DFT results

At the PET-OMAD-S (machine-learned potential) level, Zn2STe [#160] shows a cell volume (hexagonal axes) of 281.8 Å³ and a number of formula units Z of 3. According to r2SCAN meta-GGA, Ag2AlBTeSe3 [#1] has a cell volume of 184.9 Å³ and a number of formula units Z of 1. According to SevenNet-0 (machine-learned potential), Ba2WTeO8 [#82] has a cell volume of 425.8 Å³, a number of atoms in the cell of 24 and a volume per atom of 17.74 Å³. At the MS-PBEl level, SrAu2Al3 [#191] shows a cell volume of 120.6 Å³, a number of atoms in the cell of 6 and a volume per atom of 20.10 Å³. At the HSE06 hybrid DFT level, LaFeC [#129] shows a cell volume of 103.2 Å³ and a number of atoms in the cell of 6. At the r²SCAN+rVV10 level, K3DyAs2S8 [#15] shows a cell volume (Z = 4) of 1490 Å³ and a volume per atom of 26.61 Å³. At the GGA-PBEsol level, CuAgHgSiS4 [#7] shows a cell volume (16 atoms) of 322.8 Å³. At the PET-OMAD-S (machine-learned potential) level, InGaAl4Sb4P2 [#8] shows a cell volume of 639.9 Å³, a number of atoms in the cell of 24 and a volume per atom of 26.66 Å³. According to r²SCAN+rVV10, La2Hg3Sn3 [#47] has a cell volume of 210.6 Å³ and a number of atoms in the cell of 8. According to GGA-PBEsol, KNbSe3 [R3m] has a cell volume (hexagonal axes, 15 atoms) of 396.9 Å³. At the GGA-PBEsol level, antifluorite Na2S [Fm-3m] shows a cell volume of 274.3 Å³ and a number of atoms in the cell of 12. According to PET-OMAD-S (machine-learned potential), tellurium [#148] has a cell volume (hexagonal axes) of 592.5 Å³ and a number of atoms in the cell of 18. According to DFT-LDA, AlInGa2S6 [#146] has a cell volume (hexagonal axes) of 549.5 Å³ and a number of atoms in the cell of 30. At the r²SCAN+rVV10 level, Lu2NiZn [#225] shows a cell volume of 300.2 Å³ and a number of atoms in the cell of 16. According to PET-OMAD-S (machine-learned potential), TaNb3O8 [#65] has a cell volume of 280.6 Å³ and a number of formula units Z of 2. At the HSE06 hybrid DFT level, MgNi2Ga2 [P-3m1] shows a cell volume of 72.25 Å³ and a number of formula units Z of 1.